Computed values

CuSnO2 [P4mm, #99], 2D sheet, number of layers: 4 / PBE+D3(BJ) (remark: doubtful) / cleavage energy E_cl 0.50 J/m2
1T-HfS2 [P-3m1, #164], 2D sheet, layer number N = 1 / optB88-vdW / cleavage energy E_cl 0.45 J/m2
Cd2AsBr [R3m, #160], 2D sheet, layer number N = 1 / PBE+D3(BJ) / cleavage energy E_cl 0.28 J/m2
ZnTiAs2S8 [C2, #5], 2D sheet, layer number N = 1 / rev-vdW-DF2 / cleavage energy E_cl 0.28 J/m2
graphite (C) [P63/mmc], sheet, 4 layers / DFT-LDA / cleavage energy E_cl 0.13 J/m2
HfSTe [P3m1, #156], 2D sheet, number of layers: 5 / PBE+D3(BJ) / cleavage energy E_cl 0.45 J/m2
Sn2GeZnO4 [Pm, #6], 2D sheet, layer number N = 1 / rVV10 / cleavage energy E_cl 0.39 J/m2
In2SeS [P21/m], sheet, 2 layers / PET-MAD-S 1.6+D3(BJ) (machine-learned potential) / cleavage energy E_cl 0.47 J/m2
Sb2SeTe2 [R3m, #160], 2D sheet, number of layers: 3 / PBE+D3(BJ) / cleavage energy E_cl 0.52 J/m2
Sb4Se3Te3 [C2/m], sheet, 1 layer / PBE+D3(BJ) / cleavage energy E_cl 0.44 J/m2
ordered W0.5Mo0.5SSe [Pm, #6], 2D sheet, number of layers: 2 / PET-OMat-S+D3(BJ) (machine-learned potential) / cleavage energy E_cl 0.59 J/m2
As2Se3 [C2/m, #12], 2D sheet, layer number N = 1 / PBE+D3(BJ) / cleavage energy E_cl 0.50 J/m2
NbSeTe [P6_3mc, #186], 2D sheet, layer number N = 1 / PBE+D3(BJ) / cleavage energy E_cl 0.61 J/m2
ordered SnS0.5Se1.5 [Pm, #6], 2D sheet, number of layers: 3 / PBE+D3(BJ) / cleavage energy E_cl 0.36 J/m2
Bi2S3 [R-3m, #166], 2D sheet, number of layers: 3 / r2SCAN+D3(BJ) / cleavage energy E_cl 0.31 J/m2
guanajuatite (Bi2Se3), 2D sheet, number of layers: 2 / PET-OMAD-S+D3(BJ) (machine-learned potential) / cleavage energy E_cl 0.96 J/m2
α-V2O5 [Pmmn], sheet, 1 layer / PBE+D3(BJ) / cleavage energy E_cl 0.40 J/m2
HfVS4 [P2/m, #10], 2D sheet, number of layers: 2 / PBE+D3(BJ) / cleavage energy E_cl 0.53 J/m2
WMoSSe3 [Pmn21], sheet, 1 layer / PET-OMat-S+D3(BJ) (machine-learned potential) / cleavage energy E_cl 0.54 J/m2
PtS2 [P-3m1], sheet, 4 layers / rev-vdW-DF2 / cleavage energy E_cl 0.43 J/m2
Bi3Se4 [R-3m, #166], 2D sheet, number of layers: 2 / PBE+D3(BJ) (remark: doubtful) / cleavage energy E_cl 0.39 J/m2
Hf2SSe3 [P-3m1], sheet, 2 layers / PET-OMat-S+D3(BJ) (machine-learned potential) / cleavage energy E_cl 0.43 J/m2
alpha-GeS, 2D sheet, number of layers: 2 / rev-vdW-DF2 / cleavage energy E_cl 0.53 J/m2